DFT results

Within BEEF-vdW, Zr6Nb in R-3 is found to have a cell volume (hexagonal axes) of 470.3 Å³ and a number of atoms in the cell of 21.
Cs2Pb2(CO3)TeF2 in P-6m2 was studied in DFT-r2SCAN, where its volume of the unit cell (Z = 1) equals 258.1 Å³ and its volume per atom equals 23.46 Å³.
SnC6Si in P3m1 was studied in DFT-HSE06, where its cell volume equals 74.15 Å³, its number of formula units Z equals 1 and its volume per atom equals 9.268 Å³.
Within r²SCAN+rVV10, NaCu4Sb2 in R-3m is found to have a unit cell volume (hexagonal axes, 21 atoms) of 387.7 Å³.
Ag2ScAlO4 in P-6m2 was studied in DFT-PBE, where its unit cell volume (Z = 2) equals 204.3 Å³.
HfBi in P213 was studied in DFT-r2SCAN, where its unit cell volume (8 atoms) equals 191.0 Å³ and its volume per atom equals 23.87 Å³.
Within DFT-r2SCAN, SrRuH8 in I41/acd is found to have a unit-cell volume of 740.0 Å³ and a number of formula units Z of 8.
Sn3Ge2Si7 in Cm was studied in DFT-PBEsol, where its unit-cell volume equals 564.3 Å³ and its number of atoms in the cell equals 24.